{"formula": "scheelite-type BaWO4", "sg": "I41/a", "case": "+3.6% shear strain between [110] and [001]", "xc": "PET-OMat-S (machine-learned potential)", "energy relative to the unstrained cell [meV/atom]": 1.691, "shear stress [GPa]": 0.836}
{"formula": "Sn2Au2CuAg", "sg": "Immm", "case": "-2% uniaxial strain along [100]", "xc": "r2SCAN", "longest distance from Cu to its first shell of neighbours [Å]": 3.082, "mean transverse strain [%]": 0.836}
{"formula": "lanthanum hafnate pyrochlore", "case": "lanthanum interstitial", "xc": "HSE06", "transition level above valence band (+3/+2) [eV]": 4.69, "transition level below conduction band (+3/+2) [eV]": 1.29}
{"formula": "In6P3AsSb2", "sg": "P3m1", "xc": "OFR2", "energy of formation [eV per atom]": -0.22}